First-principles data

Nb7S12 (C2/m), sheet, 2 layers / r2SCAN+D3(BJ) / work function φ: 6.1 eV
palladium monotelluride (PdTe) (R3m, #160), (11-20) face, 11.0 Å film / r²SCAN / work function φ: 5.0 eV
CaLaMgZn (100) (P4mm, #99), terminated by a half layer of MgZn, with CaLa beneath / r²SCAN / work function φ: 3.2 eV
Bi4Sb2SeTe8, Si substituting for Sb in a sheet, 1 in 4 / HSE / work function φ: 5.0 eV
ScCrO4 (I41/amd), (100) surface, ending in O over ScCrO2 / r²SCAN / work function φ: 5.6 eV
LaPd2In (10-10) (P6_3/mmc, #194), terminated by 2 In, with LaPd2 beneath / r²SCAN / work function φ: 4.0 eV
ZrP2S6 (201) (P4_2/m, #84), S-terminated, with S beneath / r²SCAN / work function φ: 5.7 eV
SmCuSn (10-12) (P6_3mc, #186), Cu-terminated, with Sn and 2 Sm beneath / r²SCAN / work function φ: 3.5 eV
Nb5Mo (110) (C2/m, #12) / r²SCAN / work function φ: 3.8 eV
Nb2VC2 (001) (C2/m, #12), V-terminated, with NbC beneath / r²SCAN / work function φ: 3.2 eV
SrFe2P2 (I4/mmm), (103) surface, ending in Fe over P / r²SCAN / work function φ: 3.6 eV
Sr2Ni2Sn2N (010) (C2/m, #12), 6.2 Å film / r2SCAN+rVV10 / work function φ: 3.6 eV
SrRu2Zn2B (P4/mmm), (101) surface, ending in RuB over Zn / r²SCAN / work function φ: 4.4 eV
YZrAs2 (10-11) (R-3m, #166), Y-terminated, with As beneath / r²SCAN / work function φ: 2.8 eV
VMoP2 (P-3m1), (10-10) surface, 10.9 Å film / HSE / work function φ: 4.9 eV
scandium monocarbide (ScC) (Pnma, #62), (210) face / r²SCAN / work function φ: 3.5 eV